{"compound": "Mg3Zn2Ag3", "space_group": "P-62m", "method": "AM05", "unit-cell volume [Å³]": 139.8, "number of formula units Z": 1}
{"compound": "ordered Si0.5Sn0.5", "space_group": "R3m", "method": "GFN1-xTB (tight binding)", "unit cell volume (hexagonal axes, 54 atoms) [Å³]": 1484, "volume per atom [Å³]": 27.48}
{"compound": "PbTiO3", "space_group": "I4/mcm", "method": "DFT (PBEsol)", "cell volume [Å³]": 241.1, "number of atoms in the cell": 20}
{"compound": "TiTa5Ru6", "space_group": "P2/m", "method": "PET-OMAD-S (machine-learned potential)", "unit cell volume (Z = 1) [Å³]": 182.9}
{"compound": "ordered Cu3Sn0.5Ge0.5", "space_group": "P4/mmm", "method": "DFT (PBEsol)", "conventional cell volume [Å³]": 104.2, "number of atoms in the cell": 8, "volume per atom [Å³]": 13.03}
{"compound": "Y3ScRh4Te4", "space_group": "P-43m", "method": "MACE-MPA-0+D3(BJ) (machine-learned potential)", "unit-cell volume (Z = 1) [Å³]": 262.7}
{"compound": "Hg5Zn2S7", "space_group": "I-4m2", "method": "PET-OMat-S (machine-learned potential)", "volume of the conventional unit cell (28 atoms) [Å³]": 696.0}
{"compound": "Ba2PtLiAs2", "space_group": "Amm2", "method": "PET-MAD-S 1.6 (machine-learned potential)", "cell volume [Å³]": 315.2, "number of atoms in the cell": 12, "volume per atom [Å³]": 26.27}
{"compound": "rock salt cadmium telluride", "method": "DFT (PBE)", "unit cell volume [Å³]": 228.0, "number of formula units Z": 4, "volume per atom [Å³]": 28.49}
{"compound": "ordered HgSe0.375Te0.625", "space_group": "P3m1", "method": "DFT (r2SCAN)", "unit-cell volume [Å³]": 532.6, "number of atoms in the cell": 16}
{"compound": "Na2AcScTe4", "space_group": "P2/m", "method": "r²SCAN+rVV10", "conventional cell volume (8 atoms) [Å³]": 260.8}
{"compound": "Cu2ZnSnSeSTe2", "space_group": "Cm", "method": "PET-MAD-S 1.6 (machine-learned potential)", "unit-cell volume (Z = 2) [Å³]": 399.2}